DFT results

Within rVV10, C3H5N3O8 [No. 36] ((001) biaxial strain, ε = -0.5%) is found to have a computed E_g of 3.43 eV.
Y5Si2O12 [C2/m] was studied in MACE-MPA-0 (machine-learned potential), where its minimum optical phonon frequency ω_min at the Γ point (imaginary modes negative) equals 99.60 cm⁻¹.
the (0 1 1) YCo2RhSi2 surface [No. 74] (terminated by a half layer of Co, with Y beneath) was studied in DFT (r2SCAN), where its isotropic surface stress f (tensile positive) equals 1.4 N/m.
Within DFT (r2SCAN), L21 TbAg2In is found to have a C11 of 104 GPa, a C12 of 77.8 GPa and a C44 of 45.6 GPa.